Calculated properties

Crystal & Space group & Functional & Net magnetic moment [μB/atom] \\
\hline
FeAgF3 & Cmmm & r²SCAN+U & 0.0 \\
TcBaO3 & Pm-3m & DFT (r2SCAN) & 0.0 \\
SnLaSbO6 & P312 & hybrid DFT (HSE06) & 0.0 \\
LuSeS2 & Cmcm & vdW-DF3-opt2 & 0.0 \\
PtMgF6 & R-3 & hybrid DFT (HSE06) & 0.0 \\
SnSc3C & Pm-3m & DFT (r2SCAN) & 0.0 \\
AlBe2LiS4 & Pc & DFT (PBE) & 0.0 \\
ordered Rb0.5Na0.5As & C2221 & r²SCAN+rVV10 & 0.0 \\